Simulation summary

## double perovskite Ba₂InO₆Ta
r2SCAN results
Pugh's ratio B/G: 1.79
longitudinal acoustic velocity: 6.01 km/s
shear wave velocity: 3.40 km/s
average acoustic velocity: 3.78 km/s
Debye temperature θ_D: 463 K
minimum phonon thermal conductivity: 1.2 W m⁻¹ K⁻¹

## MnIr4Ga3 [I4/mmm]
r2SCAN results
d(log moment)/d(log volume): 0.33
bulk modulus B: 241 GPa

## Ir₂NiW₃ [P4/mmm]
HSE03 results
density of states within about 0.2 eV of the Fermi energy: 0.482 states/eV per atom
shear modulus (VRH average): 177.9 GPa
Young's modulus (Voigt–Reuss–Hill average): 453.5 GPa
elastic stiffness constant C11: 686.1 GPa
elastic stiffness constant C12: 110.2 GPa
elastic stiffness constant C13: 225.5 GPa

## Ba₃NiZn₃ [C2/m]
r2SCAN results
elastic constant C44: 12.6 GPa
elastic constant C55: 5.6 GPa
elastic constant C66: 6.9 GPa
elastic constant C15: -0.4 GPa
elastic constant C25: 1.9 GPa
elastic constant C35: 0.8 GPa

## BaCrO₈P₂ [C2/m], T/K = 300
r2SCAN+U results
wavenumber below which vibrational modes carry 50% of the heat current: 82 cm⁻¹
wavenumber below which vibrational modes carry 90% of the heat current: 355 cm⁻¹

## Ga₂HfO₈Sr₃ [P-3m1]
r2SCAN results
bandgap pressure coefficient α_P: 51.3 meV/GPa
calculated volumetric deformation potential of the energy gap: -5.70 eV
calculated volume deformation potential of the minimum direct band gap: -5.15 eV
bulk modulus B: 111 GPa

## CoCuIn2 [P4/mmm]
PBEsol+DMFT results
largest paramagnetic-state d-shell local moment at long times: 0.485 μB
highest instantaneous on-site magnetic moment of the d electrons: 1.410 μB

## BeCN₂ [Pc], (1 0 0) surface
r2SCAN results
E_surf: 0.62 J/m²

## Ba₃Nb₂O₉Zn [P-3m1], T/K = 600
r2SCAN results
κ_lat: 2.2 W m⁻¹ K⁻¹
isotope-pure lattice thermal conductivity (LTC): 2.2 W m⁻¹ K⁻¹
phonon thermal conductivity for a grain size of 100 nm: 2.0 W m⁻¹ K⁻¹
phonon thermal diffusivity D_ph: 0.79 mm²/s
constant-volume heat capacity: 2.85 MJ/(m³ K)
heat-capacity-weighted relative anharmonic linewidth (% of phonon frequency): 5.7

## Ca₃Ge₂Sr [Pmc2₁]
HSE06 results
calculated energy band gap: 0.82 eV

## Pd₃SiY₄ [Pmm2]
r2SCAN results
σ_abs/V for a small spherical nanoparticle in water at λ = 400–700 nm: 22 μm²/μm³
σ_abs/V for a small spherical nanoparticle in water at λ = 700–1350 nm: 6.3 μm²/μm³

## S₂Y [C2/m]
PET-OMat-S (machine-learned potential) results
lowest Γ-point phonon frequency excluding acoustic modes (imaginary reported as negative): 83.93 cm⁻¹